Calculated properties

Ni$_2$SrO$_5$ [No. 2], nonmagnetic calculation / r2SCAN+rVV10 / E$_f$ -1.58 eV/atom
Ba2AuO2I [R-3m] / r2SCAN+rVV10 / E$_f$ -2.10 eV/atom
KPdZr2Te6 [R-3] / r2SCAN+rVV10 / E$_f$ -0.82 eV/atom
potassium tribromide [No. 62] / PBE / E$_f$ -0.92 eV/atom
V12Ga [I4/m] / PBE / E$_f$ -0.05 eV/atom
CoK$_2$Se$_2$ [No. 72] / MACE-MPA-0 (machine-learned potential) (remark: not the ground state) / E$_f$ -0.75 eV/atom
OsMgLi$_4$O$_6$ [No. 5] / r2SCAN / E$_f$ -2.02 eV/atom
SrNi4Si4 [I4/m] / r2SCAN / E$_f$ -0.53 eV/atom
HgCsSbSe$_3$ [No. 63] / r2SCAN / E$_f$ -0.61 eV/atom
half-Heusler SnIrNb / LDA / E$_f$ -0.54 eV/atom
Bi$_2$MnSc [No. 187] / r2SCAN / E$_f$ -0.42 eV/atom
RhPt [No. 166] / PBEsol / E$_f$ 0.00 eV/atom
thallium bismuth sulfide [No. 166] / r2SCAN+rVV10 / E$_f$ -0.50 eV/atom
kotulskite (palladium monotelluride) / PBE / E$_f$ -0.35 eV/atom; vs experimental value: formation enthalpy -37.7 kJ/mol (kotulskite, 298.15 K)
V$_4$NbSi$_3$ [No. 140] / vdW-DF2 / E$_f$ -0.27 eV/atom
SnGeSi$_2$O$_8$ [No. 5] / PBE / E$_f$ -2.10 eV/atom